First-principles data

half-Heusler BiNiZr was studied in r²SCAN, where its electron-phonon coupling strength equals 0.65, its share of the total EPC constant due to the three lowest-frequency phonon branches equals 50 %, its superconducting transition temperature equals 2.6 K, its anisotropic superconducting transition temperature equals 2.7 K, its McMillan superconducting critical temperature equals 2.8 K and its critical temperature Tc estimated with the Allen–Dynes equation equals 2.9 K.
the cesium indium tin iodide CsInSnI4 in I4mm, no. 107 was studied in r2SCAN+rVV10 shifted to the HSE06 gap, where its calculated absorption onset relative to the band gap equals 0.01 eV, its absorption threshold for vertical transitions at α = 10 μm⁻¹ equals 1.90 eV, its α_dir(589 nm) equals 12 per μm and its ideal PCE at 0.5 μm absorber thickness (direct transitions only) equals 32.6 %.
amorphous Zr72Ta28 oxide was studied in r2SCAN+rVV10 (remark: a learned potential made the glass), where its mean Born effective charge (BEC) on oxygen atoms equals -2.56 e, its mean Born effective charge (BEC) on tantalum atoms equals 6.10 e and its mean Born effective charge (BEC) on zirconium atoms equals 5.24 e.
the potassium scandium thallium iodide K2ScTlI6 in R3, no. 146 was studied in PBEsol, where its calculated band gap equals 2.21 eV.
Na2Cu(C3H2O3N3)4·6H2O in P-1, no. 2 was studied in r2SCAN+rVV10, where its bulk modulus B0 equals 25 GPa.
the Nb-Fe compound NbFe3 in P63/mmc, no. 194 was studied in r²SCAN, where its spontaneous magnetization equals 1.35 T and its spin polarization ratio at the Fermi level equals -10 %.
Within r²SCAN, calcium substituting for samarium in samarium gold silicide SmAu2Si2 in I4/mmm, no. 139 (1 in 5) is found to have a ΔE_sub of 0.49 eV.
Within r²SCAN, the Sc-Mg-In compound Sc2MgIn in Fm-3m, no. 225 is found to have an elastic constant C11 of 73.9 GPa, an elastic constant C12 of 60.0 GPa and an elastic constant C44 of 69.0 GPa.
Within r2SCAN+rVV10, C6H4N4O3Zn in P21/c, no. 14 is found to have a mean Zn Bader volume of 10.2 Å^3, a mean C Bader volume of 9.4 Å^3, a mean O Bader volume of 15.1 Å^3, a mean N Bader volume of 12.7 Å^3 and a mean H Bader volume of 5.3 Å^3.
V3LiOF11 in P21, no. 4 was studied in r2SCAN+U+rVV10, where its average Bader charge of Li equals 0.92 e, its average Bader charge of V equals 2.40 e, its average Bader charge of O equals -0.94 e and its average Bader charge of F equals -0.65 e.
Within r2SCAN+rVV10 with HSE06 band edges, Nd on Zn's site in defect chalcopyrite ZnGa2Te4 in I-4 (in the growth that favours it most) is found to have an E_form at the VBM (q = +1) of 1.14 eV, an E_form at the VBM (q = 0) of 2.56 eV, an E_form at the VBM (q = -1) of 4.35 eV and an E_form at the VBM (q = -2) of 6.45 eV.
MgAg2GeO4 in Pc, no. 7 was studied in r²SCAN (remark: no self-trapped carrier was found), where its stabilization energy due to electron self-trapping equals 0.00 eV.